First-principles data

We ran DFT (PBEsol) on Ca₂Ru₂GaSi (P4mm) and found that its volume per atom is 20.2 Å³ per atom.
We ran DFT (PBEsol) on B2Al2P3Sb (Cm) and found that its volume per atom is 17.4 Å³ per atom.
When Cs₂AcPu₂O₇ (P1) is calculated with DFT (r2SCAN), the volume per atom is 19.0 Å³ per atom.
We ran r2SCAN+U on Ni₄Mo₄O₁₇(O₂) (P1) and found that its volume per atom is 15.1 Å³ per atom.